- LiBeBO3 in P-1: DFT (r2SCAN) magnetic moment 0.00 μB/formula unit
- Cs4LaCe3Se8 in R-3m: r²SCAN+rVV10 magnetic moment 1.00 μB/formula unit
- NdTiTaO6 in C2: r²SCANh (remark: 4f moments left out) magnetic moment 0.00 μB/formula unit
- In2GeP2 in R3m: DFT (r2SCAN) magnetic moment 0.00 μB/formula unit
- TiZrCrN3 in P3m1, trigonal: DFT-PBE magnetic moment 0.00 μB/formula unit
- SrAlO(BO3) in Pccn, orthorhombic: DFT-PBEsol magnetic moment 0.00 μB/formula unit
- LaAgO2 in R-3m: hybrid DFT (HSE06) magnetic moment 0.00 μB/formula unit
- γ-MnO2 in C2/m, monoclinic: hybrid DFT (HSE06) magnetic moment 1.00 μB/formula unit
- Ti4TaCrGe4 in P3m1: DFT (r2SCAN) (remark: another spin order may be lower) magnetic moment 2.77 μB/formula unit
- K2SrRu2O7 in I4/mmm, tetragonal: DFT (r2SCAN) magnetic moment 0.00 μB/formula unit
- Sr2ZnO2(SeO4) in P21, monoclinic: DFT (r2SCAN) magnetic moment 0.00 μB/formula unit
- Cd3ZnTe2Se2 in P21, monoclinic: DFT (r2SCAN) magnetic moment 0.00 μB/formula unit
- Ca3Tm12H4O12F14 in P-3m1, trigonal: DFT (r2SCAN) (remark: 4f moments left out) magnetic moment 0.00 μB/formula unit
- Fe2Co3Pd3 in P-4m2, tetragonal: RPBE (remark: another spin order may be lower) magnetic moment 12.10 μB/formula unit
- YFe2Ga2B in P4/mmm, tetragonal: DFT (r2SCAN) magnetic moment 0.00 μB/formula unit
- Mg3P2 in Pn-3m, cubic: r²SCANh magnetic moment 0.00 μB/formula unit